Simulation summary

formula; space group; case; theory; remark; result; observed
vanadium aluminum carbide MAX phase (V2AlC); -; -; r²SCAN, quasi-harmonic to first order, at constant pressure, with the electrons' part, if any; -; constant-pressure heat capacity Cp at 300 K computed with the r2SCAN functional 78.0 J/(mol K); -
Ca₆LaSr; C2/m; -; DFT (r2SCAN); -; "E above hull 45 meV/atom; cohesive energy Ec 2.24 eV per atom; Fermi-level density of states 0.90 per eV per atom; unenhanced Sommerfeld coefficient γ 16.96 mJ/(mol K²); density ρ 2.17 g/cm³"; -
Ti4Pd2N; Fd-3m; -; DFT (r2SCAN); -; "E above hull 15 meV/atom; cohesive energy Ec 5.48 eV per atom; Fermi-level density of states 0.89 per eV per atom; unenhanced Sommerfeld coefficient γ 14.70 mJ/(mol K²); density ρ 7.02 g/cm³"; -
Fe₃Ir₄Ru; Pmma; -; DFT (r2SCAN); -; "E above hull 71 meV/atom; cohesive energy Ec 6.19 eV per atom; Fermi-level density of states 0.70 per eV per atom; unenhanced Sommerfeld coefficient γ 13.20 mJ/(mol K²); density ρ 16.03 g/cm³; energy of formation including the spin-orbit interaction -0.094 eV per atom"; -
Ni₃Pt; P6₃/mmc; -; PBEsol+DMFT; -; Sommerfeld constant 42.64 mJ/(mol K²); -
Co₂HfMg; Fm3̄m; -; PBEsol+DMFT; -; Sommerfeld constant 3.000 mJ/(mol K²); -
AlIrPdTi; I4̄m2; -; DFT (r2SCAN); -; "E above hull 27 meV/atom; cohesive energy Ec 5.79 eV per atom; Fermi-level density of states 0.29 per eV per atom; unenhanced Sommerfeld coefficient γ 2.76 mJ/(mol K²); density ρ 10.69 g/cm³; energy of formation including the spin-orbit interaction -0.907 eV per atom"; -
Bi₄Ti; Ibam; -; PBEsol+DMFT; -; Sommerfeld constant 8.635 mJ/(mol K²); -
CaIrPtSi₂; P4/nmm; -; DFT (r2SCAN); -; "E above hull 0.0 meV/atom; cohesive energy Ec 5.88 eV per atom; Fermi-level density of states 0.37 per eV per atom; unenhanced Sommerfeld coefficient γ 4.40 mJ/(mol K²); density ρ 9.46 g/cm³; energy of formation including the spin-orbit interaction -1.018 eV per atom"; -
Bi₃In₂Rb₃; Cmcm; -; r²SCAN+rVV10; -; "E above hull 14 meV/atom; cohesive energy Ec 2.36 eV per atom; Fermi-level density of states 0.06 per eV per atom; unenhanced Sommerfeld coefficient γ 1.12 mJ/(mol K²); density ρ 6.05 g/cm³; energy of formation including the spin-orbit interaction -0.441 eV per atom"; -
cobalt monosilicide (CoSi); Pnma; -; PBEsol+DMFT; -; Sommerfeld constant 4.648 mJ/(mol K²); CoSi (P213): Sommerfeld coefficient = 1.3 mJ/(mol K²)
Ga₃In₂Sr₃; Cmcm; -; DFT (r2SCAN); -; "E above hull 44 meV/atom; cohesive energy Ec 2.89 eV per atom; Fermi-level density of states 0.29 per eV per atom; unenhanced Sommerfeld coefficient γ 5.44 mJ/(mol K²); density ρ 5.27 g/cm³"; -
AlCo₆Sn₅; Cmmm; +3.6% (010) biaxial strain; PBEsol+DMFT; -; Sommerfeld constant 75.40 mJ/(mol K²); -
In₃Sr₃Zn; C2/m; -; DFT (r2SCAN); -; "E above hull 28 meV/atom; cohesive energy Ec 2.50 eV per atom; Fermi-level density of states 0.73 per eV per atom; unenhanced Sommerfeld coefficient γ 12.04 mJ/(mol K²); density ρ 4.98 g/cm³"; -
AlCuY; Pnma; -; DFT (r2SCAN); -; "E above hull 25 meV/atom; cohesive energy Ec 4.33 eV per atom; Fermi-level density of states 0.62 per eV per atom; unenhanced Sommerfeld coefficient γ 4.38 mJ/(mol K²); density ρ 5.17 g/cm³"; -
zinc aluminum telluride (ZnAl₂Te₄); I4̄; -; r²SCAN+rVV10; -; "vibrational contribution to the entropy at 50 K 44.1 J/(mol K); vibrational contribution to the entropy at 100 K 107.8 J/(mol K); vibrational contribution to the entropy at 200 K 201.6 J/(mol K); vibrational contribution to the entropy at 298 K 264.6 J/(mol K); vibrational contribution to the entropy at 600 K 382.9 J/(mol K); vibrational contribution to the entropy at 1000 K 471.1 J/(mol K)"; -
HfZrV2Se8; C2/m; sheet, 1 layer; PBEsol+DMFT; -; Sommerfeld constant 55.37 mJ/(mol K²); -
UZr3N4; P2/c; -; DFT (r2SCAN); -; "E above hull 38 meV/atom; cohesive energy Ec 7.04 eV per atom; Fermi-level density of states 0.51 per eV per atom; unenhanced Sommerfeld coefficient γ 9.68 mJ/(mol K²); density ρ 9.30 g/cm³; energy of formation including the spin-orbit interaction -1.846 eV per atom"; -
melt-quenched amorphous As₄₁Te₅₉; -; -; r²SCAN+rVV10; a learned potential made the glass; "vibrational entropy (300 K) 5.65 k_B per atom; zero-point energy per atom 20.7 meV/atom"; -
LaMg₅Sc₄; P4/mmm; -; DFT (r2SCAN); -; "E above hull 30 meV/atom; cohesive energy Ec 2.91 eV per atom; Fermi-level density of states 0.91 per eV per atom; unenhanced Sommerfeld coefficient γ 21.6 mJ/(mol K²); density ρ 2.94 g/cm³"; -
Ni2Sn3; P-3m1; -; PBEsol+DMFT; -; Sommerfeld constant 6.715 mJ/(mol K²); -
GeTi₇; Pm3̄; -; PBEsol+DMFT; -; Sommerfeld constant 38.936 mJ/(mol K²); -
AsLiNi; F4̄3m; -; PBEsol+DMFT; -; Sommerfeld constant 4.947 mJ/(mol K²); -
La2Ir4Ga3Sn; P-4m2; -; DFT (r2SCAN); -; "E above hull 14 meV/atom; cohesive energy Ec 5.59 eV per atom; Fermi-level density of states 0.51 per eV per atom; unenhanced Sommerfeld coefficient γ 12.0 mJ/(mol K²); density ρ 11.6 g/cm³; energy of formation including the spin-orbit interaction -0.762 eV per atom"; -
RhPt3Sn4; P2/m; -; DFT (r2SCAN); -; "E above hull 0.0 meV/atom; cohesive energy Ec 5.03 eV per atom; Fermi-level density of states 0.39 per eV per atom; unenhanced Sommerfeld coefficient γ 7.36 mJ/(mol K²); density ρ 12.08 g/cm³; energy of formation including the spin-orbit interaction -0.558 eV per atom"; -
GePdZr₄; P4/mcc; -; DFT (r2SCAN); -; "E above hull 37 meV/atom; cohesive energy Ec 5.73 eV per atom; Fermi-level density of states 0.68 per eV per atom; unenhanced Sommerfeld coefficient γ 9.54 mJ/(mol K²); density ρ 7.46 g/cm³"; -
Ag₃Te; I4/mmm; -; DFT (r2SCAN); -; "E above hull 105 meV/atom; cohesive energy Ec 2.69 eV per atom; Fermi-level density of states 0.16 per eV per atom; unenhanced Sommerfeld coefficient γ 1.48 mJ/(mol K²); density ρ 9.06 g/cm³; energy of formation including the spin-orbit interaction 0.034 eV per atom"; -
IrPdTi₆; Pm3̄; -; DFT (r2SCAN); -; "E above hull 1 meV/atom; cohesive energy Ec 5.39 eV per atom; Fermi-level density of states 0.75 per eV per atom; unenhanced Sommerfeld coefficient γ 14.08 mJ/(mol K²); density ρ 7.65 g/cm³; energy of formation including the spin-orbit interaction -0.481 eV per atom"; -
PuRuSi; Pnma; -; DFT (r2SCAN); -; "E above hull 0.0 meV/atom; cohesive energy Ec 5.45 eV per atom; Fermi-level density of states 0.64 per eV per atom; unenhanced Sommerfeld coefficient γ 4.50 mJ/(mol K²); density ρ 11.62 g/cm³; energy of formation including the spin-orbit interaction -0.743 eV per atom"; -
C₁₀La₄Y; Fmmm; -; DFT (r2SCAN); -; "E above hull 35 meV/atom; cohesive energy Ec 6.71 eV per atom; Fermi-level density of states 0.33 per eV per atom; unenhanced Sommerfeld coefficient γ 11.7 mJ/(mol K²); density ρ 5.12 g/cm³"; -
Pt3Sn; -; -; DFT (r2SCAN); -; "volume change on formation from the elements -11.2 %; formation energy -164.0 kJ/mol; decomposition energy (compound minus competing phases) -34.8 kJ/mol"; -
B₂Co₉Ge₄; I4̄2m; under uniaxial strain of +4.5% in the [001] direction, other dimensions fixed; PBEsol+DMFT; -; Sommerfeld constant 68.44 mJ/(mol K²); -